Computed values

Cu (111) on top of baddeleyite-structured ZrO₂ (1̄11)
functional: r2SCAN+rVV10
remark: this method failed a lab check: a work of adhesion's change between two substrates
W_sep: 0.97 J m⁻²
adhesion energy W_ad (capped at twice the metal's surface energy): 0.97 J m⁻²
wetting angle: 119 degrees
experiment: Cu on ZrO2: work of adhesion 0.65 J/m² (liquid metal)

RbBaBr₃ [Pmmn], (100) facet, d_slab = 9.8 Å
functional: r2SCAN+rVV10
VBM depth below vacuum: 6.16 eV

half-Heusler TaRhSn, (331) facet, terminated by a half-occupied layer of Ta over Sn, from the bulk band edges
functional: HSE
VBM depth below vacuum: 4.85 eV

Co₅B₁₆ [Pmma], calculated at 300 K
functional: r²SCAN
ω at 50% κ_ph accumulation: 113 cm^-1
ω at 90% κ_ph accumulation: 260 cm^-1

pyrite-type GeN₂, -1% [111] uniaxial strain
functional: G0W0+BSE
binding energy E_bind of the lowest momentum-direct exciton: 0.321 eV
power reflection coefficient at 589 nm: 19.29 %
refractive index at a wavelength of 589 nm: 2.566

MgAlF₆ [Fm3̄m]
functional: r²SCAN
avg. on-site spring constant k of Mg: 150 N/m
avg. on-site spring constant k of Al: 267 N/m
avg. on-site spring constant k of F: 127 N/m

BaWF₆ [C2/m]
functional: r2SCAN+U
mean W spin magnetic moment including the spin polarization it induces: 2 μB

MoGe [Pm-3m]
functional: r²SCAN
electronic DOS in a window of about ±0.2 eV centered on the Fermi energy: 1.196 states/eV per atom